We ran r2SCAN on the (30-31) surface of Mg3Pt5B (P6_3/mcm, no. 193) (remark: perhaps lowered by a distortion) and found that its surface energy is 1.15 J m-2.
We ran PBEsol on the (100) surface of CuSn2 (Pnma, no. 62) (8.0 Å film) and found that its surface energy is 0.70 J m-2.
When the (100) surface of Ta2MnB2 (P4/mbm) is calculated with r2SCAN, the surface energy is 3.17 J m-2.
When the (110) surface of Sc5Rh4Si10 (P4/mbm) (ending in half a plane of Sc over 2 Si) is calculated with r2SCAN, the surface energy is 1.50 J m-2.
When the (10-11) surface of Ti6Sn2O (P-3m1, no. 164) is calculated with r2SCAN, the surface energy is 1.71 J m-2.
When the (0001) surface of RbLuO2 (P6_3/mmc, no. 194) is calculated with r2SCAN (remark: may be polar), the surface energy is 2.01 J m-2.
We ran r²SCAN+rVV10 on the (11-20) surface of CsK2 (P6_3/mmc, no. 194) and found that its surface energy is 0.13 J m-2.
When the (110) surface of W2Mo3 (I4/mmm) (6.7 Å film) is calculated with HSE06 (remark: doubtful: it includes the strain energy of another functional's geometry), the surface energy is 3.59 J m-2.
When the (110) surface of MgTaRu2 (Fm-3m, no. 225) (8.8 Å film) is calculated with PBEsol, the surface energy is 2.46 J m-2.
When the (110) surface of sulvanite Cu3NbTe4 (P-43m) is calculated with r2SCAN, the surface energy is 0.54 J m-2.
When the (100) surface of IrBiSb (P2_1/c, no. 14) (18.3 Å film) is calculated with HSE06 (remark: doubtful: it includes the strain energy of another functional's geometry), the surface energy is 0.94 J m-2.
We ran r2SCAN on the (10-1) surface of La6Ir3Au2 (C2/m, no. 12) (top layer La, then 2 La) and found that its surface energy is 0.71 J m-2.
When the (100) surface of Ti4As3 (I-43d, no. 220) is calculated with r2SCAN, the surface energy is 1.30 J m-2.
When the (110) surface of tetrafluoromethane (C2/c, no. 15) is calculated with r²SCAN+rVV10, the surface energy is 0.09 J m-2.
We ran PBEsol on the (110) surface of VTaNbC3 (I4mm, no. 107) (6.5 Å film) and found that its surface energy is 1.67 J m-2.
We ran r2SCAN on the (10-10) surface of cobalt monoxide (P6_3mc, no. 186) (14.9 Å film) (remark: not the ground state; doubtful: it includes the strain energy of another functional's geometry) and found that its surface energy is -0.57 J m-2.
We ran r²SCAN+rVV10 on the (0001) surface of Sb3Se4 (R-3m) (ending in Se over Sb) and found that its surface energy is 0.16 J m-2.
We ran HSE06 on the (100) surface of CsRbH2Cl4 (I422, no. 97) (10.7 Å film) and found that its surface energy is 0.08 J m-2.
When the (110) surface of Y2Ge3 (Immm, no. 71) is calculated with r2SCAN, the surface energy is 0.98 J m-2.
We ran r2SCAN on the (112) surface of D022 TaAl3 (I4/mmm) and found that its surface energy is 1.80 J m-2.
When the (100) surface of Mn2ZrWO8 (Cmmm) (9.7 Å film) is calculated with r²SCAN+rVV10 (remark: not the ground state), the surface energy is 1.61 J m-2.
We ran HSEsol+SOC on the (010) surface of VMo4 (C2/m, no. 12) (4.4 Å film) (remark: doubtful: it includes the strain energy of another functional's geometry) and found that its surface energy is 3.34 J m-2.
We ran r2SCAN on the (001) surface of AgCuCdSiSe4 (I-4, no. 82) (remark: may be polar) and found that its surface energy is 0.96 J m-2.
We ran vdW-DF-cx on the (111) surface of Pd3Ag (Pm-3m) (11.3 Å film) (remark: doubtful: it includes the strain energy of another functional's geometry) and found that its surface energy is 1.71 J m-2.
When the (101) surface of AcNbO4 (I41/a) is calculated with r2SCAN, the surface energy is 0.99 J m-2.
When the (211) surface of AgSnTe2 (P4/mmm, no. 123) is calculated with r²SCAN+rVV10 (remark: perhaps lowered by a distortion), the surface energy is 0.46 J m-2.
When the (100) surface of Ag2GeTe2Se (Cmc2_1, no. 36) (top layer Te, then Ag) is calculated with r²SCAN+rVV10, the surface energy is 0.24 J m-2.
When the (11-20) surface of Sr2Ca4La (P3m1, no. 156) (7.8 Å film) is calculated with MACE-MPA-0 (machine-learned potential), the surface energy is 0.39 J m-2.
When the (121) surface of MgBeSiO4 (Pnma) is calculated with r2SCAN, the surface energy is 1.40 J m-2.
When the (100) surface of Li8Ag32AuF39 (P4, no. 75) is calculated with r2SCAN, the surface energy is 0.48 J m-2.
We ran r²SCAN+rVV10 on the (100) surface of MgZnSi2N4 (Pc, no. 7) and found that its surface energy is 2.43 J m-2.
We ran r2SCAN on the (101) surface of RbCuO (I4/mmm, no. 139) (top layer half a plane of Rb, then O) and found that its surface energy is 0.38 J m-2.